crystal  symmetry  system  theory  remark  result
NdSb(100) grown on TiAl(110)  -  -  r2SCAN+rVV10  -  work of separation W_sep 1.53 J m⁻²; minimum distance across the interface d_min 2.74 Å; work function difference (NdSb minus TiAl) -0.23 eV
CuNiCo  Imm2  -  MACE-MPA-0 (machine-learned potential)  without LO-TO splitting  top zone-centre optical mode 234 cm-1
SnMnAg2S4  I-4  -  r2SCAN and HSE06  signs depend on the cell's orientation  piezoelectric matrix element e14 (stress-charge form) 0.34 C/m2; piezoelectric matrix element e15 (stress-charge form) -0.02 C/m2; piezoelectric matrix element e31 (stress-charge form) 0.00 C/m2; piezoelectric matrix element e36 (stress-charge form) 0.21 C/m2
SrMg30ZnO32  P4/mmm  -  r2SCAN meta-GGA  -  main component Vzz of the EFG tensor at Sr 1.79 ×10²¹ V/m²; EFG asymmetry parameter η at the Sr site 0.00; magnitude of e²qQ/h at the Sr site 13.2 MHz; maximum strontium nuclear quadrupole resonance (NQR) frequency 2.20 MHz; main component Vzz of the EFG tensor at Zn -9.68 ×10²¹ V/m²; EFG asymmetry parameter η at the Zn site 0.00
Sr2RhAs  P21/m  -  r2SCAN+rVV10  -  main component Vzz of the EFG tensor at Rh -18.2 ×10²¹ V/m²; EFG asymmetry parameter η at the Rh site 0.06; main component Vzz of the EFG tensor at As 2.78 ×10²¹ V/m²; EFG asymmetry parameter η at the As site 0.14; magnitude of e²qQ/h at the As site 20.9 MHz; maximum arsenic nuclear quadrupole resonance (NQR) frequency 10.5 MHz
MoC(10-10) grown on PbTe(100)  -  -  r2SCAN+rVV10  -  minimum distance across the interface d_min 2.17 Å
Fe3La2  P-3m1  -  r2SCAN+rVV10  -  net magnetic moment μ 0.00 μB per atom
SnTaZr2  Cmcm  -  MACE-MPA-0 (machine-learned potential)  -  K0 131 GPa
Cr2GeC MAX phase (20-21) surface  P63/mmc  -  r2SCAN meta-GGA  -  specific surface energy 1.68 J m⁻²
Zn5Co  P-62m  -  r2SCAN meta-GGA  -  formation energy from the elements 0.02 eV/atom
Rh2KGeAs  Cmcm  -  r2SCAN meta-GGA  -  shear modulus μ 26 GPa; tensile modulus 65 GPa
PdYCa  I4mm  -  r2SCAN meta-GGA  -  abs. cross section per particle volume (small sphere in water, 400–700 nm) 39 μm²/μm³; abs. cross section per particle volume (small sphere in water, 700–1350 nm) 6.3 μm²/μm³
R-3m YOF(0001) on Pnma Ca2Si(100)  -  -  r2SCAN+rVV10 with HSE06 band edges  -  VBO (YOF relative to Ca2Si) -5.91 eV; CBO (YOF relative to Ca2Si) 0.07 eV
Ca2PbO3  P-3m1  -  LC-ωPBE  -  calculated band gap 7.65 eV
cubic Sc2O3  Ia-3  -  r2SCAN meta-GGA  -  elastic constant C11 287 GPa; elastic constant C12 130 GPa; elastic constant C44 92.5 GPa
HgCdS2  C2  -  r2SCAN meta-GGA  -  atomic volume 22.8 Å³/atom
Sn5S2Te3  Cm  -  HSE06 hybrid DFT  doubtful  average electron effective mass 0.14 m₀
C11H16N2O3  P-1  -  r2SCAN+rVV10  -  energy spacing of the two uppermost valence bands 0.21 eV
Li(111) grown on NiSi2(111)  -  -  r2SCAN+rVV10  -  work of separation W_sep 2.21 J m⁻²; minimum distance across the interface d_min 2.43 Å; work function difference (Li minus NiSi2) -1.77 eV
PtNi2Fe5  I4/mmm  -  r2SCAN meta-GGA  -  average QTAIM atomic volume of Fe 10.9 Å^3; average QTAIM atomic volume of Ni 11.9 Å^3; average QTAIM atomic volume of Pt 19.1 Å^3
WTa7  R-3m  -  r2SCAN meta-GGA  -  L* (CIELAB colour) 71; CIE a* 3; CIELAB b* (+ yellow, − blue) -3; colour coordinate C* (CIELAB) 4
CuGe12Si16P3  P1  Zn interstitial (Zn_i)  the study of a defect (r2SCAN, against HSE06's band edges)  -  defect formation energy (DFE) with EF at the center of the band gap, under defect-favoring growth conditions 1.44 eV; midgap interstitial formation energy E_form relative to the elemental phase 0.86 eV
Mg2GeO4  Imma  Ge self-interstitial (Ge_i)  HSE06 hybrid DFT  further charges may be stable  (4+/2+) thermodynamic transition level above the valence band edge 3.40 eV; (4+/2+) thermodynamic transition level below the conduction band edge 1.53 eV; (2+/0) thermodynamic transition level above the valence band edge 4.12 eV; (2+/0) thermodynamic transition level below the conduction band edge 0.81 eV
C17H14N2O  P-1  -  r2SCAN+rVV10  -  per-atom electron population of the occupied C(2p) states 2.8; normalized first moment of the occupied C 2p projected density of states about the VBM -4.36 eV; per-atom electron population of the occupied H(1s) states 0.7; normalized first moment of the occupied H 1s projected density of states about the VBM -5.34 eV; per-atom electron population of the occupied O(2p) states 4.7; normalized first moment of the occupied O 2p projected density of states about the VBM -2.51 eV
Cu2Fe3SnP6O24  P1  -  r2SCAN+U  -  calculated band gap 0.00 eV
BiMnNa  P4/nmm  neutral Mn self-interstitial (Mn_i), 24-atom host supercell, chemical potentials taken from the elemental phases  mBEEF  doubtful: it includes the strain energy of another functional's geometry  defect formation energy 2.19 eV
Sn2TeMoS8  P3m1  -  r2SCAN+rVV10  -  formation energy from the elements -0.26 eV/atom
Cu2WO4  P-1  holes  r2SCAN + spin-orbit coupling  The undoped crystal's own electrons and holes change the coefficient by 10 μV/K or more up to 10¹⁹ per cm³ at 900 K, and the second set's often at heavier doping and lower temperature too. Those values, of which some even have their sign reversed, hang on the gap, and on giving electrons and holes the same relaxation time. r2SCAN usually makes a gap too narrow. HSE06 gives these bands a gap of 2.29 eV; The holes are so heavy that they may hop rather than move in bands, which the calculation assumes  thermoelectric power at 600 K and a carrier density of 1e+18 cm⁻³ 770 μV/K; thermoelectric power at 600 K and a carrier density of 1e+19 cm⁻³ 572 μV/K; thermoelectric power at 600 K and a carrier density of 1e+20 cm⁻³ 374 μV/K; thermoelectric power at 600 K and a carrier density of 1e+21 cm⁻³ 173 μV/K
Cd2BeMgTe4  P3m1  in the unit cell of MgBeZn2Te4  PET-MAD-S 1.6 (machine-learned potential)  -  G_VRH 11.88 GPa; polycrystalline Young's modulus (Hill) 33.56 GPa; single-crystal elastic constant C11 77.45 GPa; single-crystal elastic constant C12 54.04 GPa; single-crystal elastic constant C13 50.78 GPa; single-crystal elastic constant C33 113.9 GPa
α-quartz SiO2  P3221  Zn on Si's site, in the growth that favours it most  r2SCAN with HSE06 band edges  further charges may be stable  formation energy at the VBM for charge state -1 6.65 eV; formation energy at the VBM for charge state -2 11.10 eV
AlVO4  Pnc2  -  r2SCAN meta-GGA  -  elastic constant C44 41.8 GPa; elastic constant C55 115 GPa; elastic constant C66 149 GPa
KCuAuBr6  P1  -  r2SCAN+rVV10  -  net magnetic moment μ 0.00 μB per atom